Calculated properties

ZnFe2(SeO3)4 (Pc)
functional: r²SCAN+U
elastic tensor component C11: 98.7 GPa
elastic tensor component C12: 36.4 GPa
elastic tensor component C13: 37.0 GPa
elastic tensor component C22: 80.2 GPa
elastic tensor component C23: 38.2 GPa
elastic tensor component C33: 77.7 GPa

tetragonal La2NiPd3Sn4 (P-4m2)
functional: DFT-r2SCAN
interband ε2 at 0.5 eV: 58
interband ε2 at 0.75 eV: 32
interband ε2 at 1 eV: 20
interband ε2 at 1.25 eV: 18
interband ε2 at 1.5 eV: 17
interband ε2 at 2 eV: 13

tetragonal GaAl2AsSb2 (I-4m2), (1 0 0) slab, 4.2 Å film
functional: DFT-r2SCAN
surface IP: 5.21 eV

orthorhombic MgGa6Sn (Amm2)
functional: DFT-r2SCAN
average QTAIM charge of Mg: 1.55 e
average QTAIM charge of Ga: -0.21 e
average QTAIM charge of Sn: -0.28 e

trigonal HfSnS3Te (P3m1)
functional: r²SCAN+D3(BJ)
remark: without LO-TO splitting
highest phonon wavenumber at q = 0 (without LO–TO splitting): 320 cm-1

La3Au2Ag3 (P-62m), neutral Au-on-Ag antisite, 24-atom cell
functional: DFT-PBEsol
mean density of states in a window of roughly ±0.4 eV centred on EF: 0.730 states/eV per atom

tetragonal Tl3Cd2Cl7 (I4/mmm)
functional: HISS+SOC
average electron effective mass: 0.44 m_0

RbBaBi (P4/nmm)
functional: DFT-r2SCAN
formation energy: -0.84 eV atom⁻¹

Y2AgAuO4 (P-6m2)
functional: DFT-r2SCAN
largest component of the Pockels tensor: 0.19 pm/V
maximum n³r: 2.11 pm/V
highest n³r normalized by the relative permittivity in the field direction: 0.19 pm/V

hexagonal Zr2S (P6_3/mmc), -1.5% uniaxial strain along [0001]
functional: PET-OMAD-S (machine-learned potential)
lowest q = 0 optical phonon frequency ν_opt (minus sign if imaginary): 68.54 cm-1

1T-hafnium disulfide (P-3m1), Mo dopant on a Hf site, in the growth that favours it most
functional: r²SCAN+rVV10 with HSE06 band edges
remark: further charges may be stable
defect formation energy at mid-gap: 1.67 eV

monoclinic Cs2RbBi2NbV2O12 (C2/c), temperature: 300, mass of: Rb, mass: 132.9
functional: Boltzmann equation in r²SCAN, with Rb's mass set to 132.9
relative coherence contribution to the lattice thermal conductivity at 300 K (BTE, r2SCAN, one element's mass changed): 41.00 %
four-phonon scattering fraction for heat-carrying modes at 300 K from the Boltzmann transport equation with r2SCAN and an altered atomic mass for one element: 18.2 %
phonon MFP at 50% κL accumulation at 300 K from the r2SCAN BTE with the atomic mass of one element modified: 5.9 nm
lattice thermal conductivity along the a axis at 300 K from the Boltzmann transport equation in r2SCAN with the atomic mass of one element changed: 0.82 W/(m·K)
b-direction κph at 300 K from the Peierls–Boltzmann equation at the r²SCAN level, with one element assigned a different atomic mass: 0.73 W/(m·K)
κL along c at 300 K (r2SCAN BTE, mass of one atomic species changed): 0.95 W/(m·K)

orthorhombic Hf2PdGa (Amm2)
functional: DFT-r2SCAN
density of states at the Fermi energy including spin-orbit interaction: 0.79 per eV per atom

tetragonal Hf2Ni9Cu (P4/mmm)
functional: DFT-r2SCAN
Hf atomic magnetic moment μ(Hf): -0.03 μ_B
Cu atomic magnetic moment μ(Cu): 0.06 μ_B

orthorhombic Sc2S3 (scandium(III) sulfide) (Fddd), Hf dopant on a Sc site, site 16g at 0.12 0.12 0.04
functional: r²SCAN with HSE06 band edges
remark: further charges may be stable
transition level ε(0/+) measured from the VBM: 1.97 eV
transition level ε(0/+) measured down from the CBM: 0.02 eV

tetragonal PtSnO4 (I4_1md)
functional: DFT-r2SCAN
ordinary refractive index: 2.507
refractive index nc (E ∥ c): 2.627